First-principles data

Sm3ErO6 in Ia-3, (111) surface
functional: G0W0@r2SCAN, with the vacuum from r2SCAN
remark: 4f levels left out
ionisation energy of the most stable surface (G₀W₀): 7.23 eV
electron affinity χ of the lowest-energy surface from G_0W_0: 1.60 eV

cubic PbHfO3 in Pm-3m, #221, (100) facet
functional: band alignment in G0W0 (on r2SCAN's bands)
remark: from the mean of two faces 1.1 eV apart; a learned potential puts a cut that couldn't be used 0.21 J/m² lower; the crystal distorts in a learned potential
ionisation energy of the most stable surface (G₀W₀): 6.33 eV
depth of the G0W0 quasiparticle conduction band edge below the vacuum level: 2.60 eV

Nb3Sb5O15 in Pnc2, #30, (100) facet
functional: band alignment in G0W0 (on r2SCAN's bands)
remark: the crystal distorts in a learned potential
ionisation energy of the most stable surface (G₀W₀): 5.37 eV
depth of the G0W0 quasiparticle conduction band edge below the vacuum level: 2.03 eV

ScGa(BO3)2 in R-3, #148, (10-14) facet
functional: band alignment in G0W0 (on r2SCAN's bands)
ionisation energy of the most stable surface (G₀W₀): 9.49 eV
depth of the G0W0 quasiparticle conduction band edge below the vacuum level: 1.61 eV

Sr3Al2O6 in P21/c, (100) surface
functional: band alignment in G0W0 (on r2SCAN's bands)
ionisation energy of the most stable surface (G₀W₀): 5.22 eV
depth of the G0W0 quasiparticle conduction band edge below the vacuum level: -1.42 eV